Calculated properties

Calculations on LaNiRhAs2 (P4/nmm) with r2SCAN yield an energy above the ground-state hull of 0.0 meV atom⁻¹, a cohesive energy of 4.96 eV/atom, a total DOS at the Fermi energy of 0.27 per eV per atom, a bare Sommerfeld coefficient of 3.25 mJ/(mol K²) and a density of 8.47 g/cc.

Calculations on Sc11Rh4 (Fm-3m) with r2SCAN yield an energy above the ground-state hull of 0.0 meV atom⁻¹, a cohesive energy of 5.01 eV/atom, a total DOS at the Fermi energy of 0.84 per eV per atom, a bare Sommerfeld coefficient of 29.7 mJ/(mol K²) and a density of 5.03 g/cc.

With r2SCAN, we obtain for Ca4ZnGa2 (R-3m) an energy above the ground-state hull of 70 meV atom⁻¹, a cohesive energy of 2.55 eV/atom, a total DOS at the Fermi energy of 0.75 per eV per atom, a bare Sommerfeld coefficient of 12.32 mJ/(mol K²) and a density of 3.12 g/cc.

With r²SCAN+rVV10, we obtain for Ga5As3Te3 (Pmm2) an energy above the ground-state hull of 17 meV atom⁻¹, a cohesive energy of 3.29 eV/atom, a total DOS at the Fermi energy of 0.008 per eV per atom, a bare Sommerfeld coefficient of 0.20 mJ/(mol K²), a density of 5.53 g/cc and a formation energy per atom including spin-orbit coupling of -0.394 eV/atom.

With r2SCAN, we obtain for LaRh2Al10 (Cmcm) an energy above the ground-state hull of 0.0 meV atom⁻¹, a cohesive energy of 4.51 eV/atom, a total DOS at the Fermi energy of 0.29 per eV per atom, a bare Sommerfeld coefficient of 9.0 mJ/(mol K²) and a density of 4.76 g/cc.

Calculations on VPd4Pt (P2/m) with r2SCAN yield an energy above the ground-state hull of 44 meV atom⁻¹, a cohesive energy of 4.70 eV/atom, a total DOS at the Fermi energy of 0.82 per eV per atom, a bare Sommerfeld coefficient of 11.64 mJ/(mol K²), a density of 12.6 g/cc and a formation energy per atom including spin-orbit coupling of -0.237 eV/atom.

With r2SCAN, we obtain for Ni2IrS4 (Imma) an energy above the ground-state hull of 6 meV atom⁻¹, a cohesive energy of 4.53 eV/atom, a total DOS at the Fermi energy of 0.60 per eV per atom, a bare Sommerfeld coefficient of 9.87 mJ/(mol K²), a density of 6.58 g/cc and a formation energy per atom including spin-orbit coupling of -0.496 eV/atom.

With r2SCAN, we obtain for ZrTaNb (I4mm) an energy above the ground-state hull of 86 meV atom⁻¹, a cohesive energy of 6.61 eV/atom, a total DOS at the Fermi energy of 1.25 per eV per atom, a bare Sommerfeld coefficient of 8.85 mJ/(mol K²), a density of 10.24 g/cc and a formation energy per atom including spin-orbit coupling of 0.081 eV/atom.

With r2SCAN, we obtain for Ca3Cu8Ag (R3m) an energy above the ground-state hull of 70 meV atom⁻¹, a cohesive energy of 3.43 eV/atom, a total DOS at the Fermi energy of 0.52 per eV per atom, a bare Sommerfeld coefficient of 14.8 mJ/(mol K²) and a density of 6.37 g/cc.

With r2SCAN, we obtain for BaNi4Sb12 (Im-3) an energy above the ground-state hull of 52 meV atom⁻¹, a cohesive energy of 3.26 eV/atom, a total DOS at the Fermi energy of 0.67 per eV per atom, a bare Sommerfeld coefficient of 27.0 mJ/(mol K²), a density of 7.53 g/cc and a formation energy per atom including spin-orbit coupling of -0.244 eV/atom.

Calculations on TlCuCr4Se8 (F-43m) with r2SCAN yield an energy above the ground-state hull of 17 meV atom⁻¹, a cohesive energy of 3.57 eV/atom, a total DOS at the Fermi energy of 0.07 per eV per atom, a bare Sommerfeld coefficient of 2.1 mJ/(mol K²), a density of 6.03 g/cc and a formation energy per atom including spin-orbit coupling of -0.700 eV/atom.

Calculations on Hf2TiPdN (P4/mmm) with r2SCAN yield an energy above the ground-state hull of 104 meV atom⁻¹, a cohesive energy of 6.32 eV/atom, a total DOS at the Fermi energy of 0.41 per eV per atom, a bare Sommerfeld coefficient of 4.80 mJ/(mol K²), a density of 11.11 g/cc and a formation energy per atom including spin-orbit coupling of -1.058 eV/atom.

With r2SCAN, we obtain for Cu2PtIn (P4/mmm) an energy above the ground-state hull of 75 meV atom⁻¹, a cohesive energy of 4.21 eV/atom, a total DOS at the Fermi energy of 0.36 per eV per atom, a bare Sommerfeld coefficient of 3.40 mJ/(mol K²), a density of 12.4 g/cc and a formation energy per atom including spin-orbit coupling of -0.224 eV/atom.

Calculations on BaZr3N4 (P63/mmc) with r2SCAN yield an energy above the ground-state hull of 62 meV atom⁻¹, a cohesive energy of 6.46 eV/atom, a total DOS at the Fermi energy of 0.24 per eV per atom, a bare Sommerfeld coefficient of 4.56 mJ/(mol K²) and a density of 7.01 g/cc.

With r2SCAN, we obtain for LaPdGa2Ge (Imm2) an energy above the ground-state hull of 13 meV atom⁻¹, a cohesive energy of 4.29 eV/atom, a total DOS at the Fermi energy of 0.24 per eV per atom, a bare Sommerfeld coefficient of 2.80 mJ/(mol K²) and a density of 7.76 g/cc.

With r2SCAN, we obtain for LaGd2Mg3CdIn2 (Amm2) an energy above the ground-state hull of 0.0 meV atom⁻¹, a cohesive energy of 3.00 eV/atom, a total DOS at the Fermi energy of 0.43 per eV per atom, a bare Sommerfeld coefficient of 9.18 mJ/(mol K²) and a density of 6.00 g/cc.

Calculations on Zr2Zn (Cmcm) with r2SCAN yield an energy above the ground-state hull of 57 meV atom⁻¹, a cohesive energy of 4.44 eV/atom, a total DOS at the Fermi energy of 0.73 per eV per atom, a bare Sommerfeld coefficient of 5.16 mJ/(mol K²) and a density of 6.86 g/cc.

With r2SCAN, we obtain for CoPdAs6 (C2/m) an energy above the ground-state hull of 49 meV atom⁻¹, a cohesive energy of 3.48 eV/atom, a total DOS at the Fermi energy of 0.39 per eV per atom, a bare Sommerfeld coefficient of 7.28 mJ/(mol K²) and a density of 6.79 g/cc.

With r2SCAN, we obtain for Au2HfIn (P4/mmm) an energy above the ground-state hull of 120 meV atom⁻¹, a cohesive energy of 4.29 eV/atom, a total DOS at the Fermi energy of 0.42 per eV per atom, a bare Sommerfeld coefficient of 3.96 mJ/(mol K²), a density of 14.55 g/cc and a formation energy per atom including spin-orbit coupling of -0.398 eV/atom.

With r2SCAN, we obtain for Ca2Pt2GaGe3 (Cm) an energy above the ground-state hull of 54 meV atom⁻¹, a cohesive energy of 4.51 eV/atom, a total DOS at the Fermi energy of 0.34 per eV per atom, a bare Sommerfeld coefficient of 6.48 mJ/(mol K²), a density of 8.28 g/cc and a formation energy per atom including spin-orbit coupling of -0.750 eV/atom.

Calculations on Ta6Mo5Cr (Immm) with r2SCAN yield an energy above the ground-state hull of 24 meV atom⁻¹, a cohesive energy of 6.76 eV/atom, a total DOS at the Fermi energy of 0.55 per eV per atom, a bare Sommerfeld coefficient of 15.6 mJ/(mol K²), a density of 13.55 g/cc and a formation energy per atom including spin-orbit coupling of -0.157 eV/atom.

Calculations on Hf3Mn2In3 (P-62m) with r2SCAN yield an energy above the ground-state hull of 49 meV atom⁻¹, a cohesive energy of 4.27 eV/atom, a total DOS at the Fermi energy of 0.53 per eV per atom, a bare Sommerfeld coefficient of 9.92 mJ/(mol K²), a density of 10.4 g/cc and a formation energy per atom including spin-orbit coupling of -0.187 eV/atom.

With r2SCAN, we obtain for CaYRh2 (P4/mmm) an energy above the ground-state hull of 18 meV atom⁻¹, a cohesive energy of 4.90 eV/atom, a total DOS at the Fermi energy of 0.35 per eV per atom, a bare Sommerfeld coefficient of 3.32 mJ/(mol K²) and a density of 7.00 g/cc.

Calculations on CaRhAsF (P4/nmm) with r2SCAN yield an energy above the ground-state hull of 2 meV atom⁻¹, a cohesive energy of 4.96 eV/atom, a total DOS at the Fermi energy of 0.45 per eV per atom, a bare Sommerfeld coefficient of 4.20 mJ/(mol K²) and a density of 5.95 g/cc.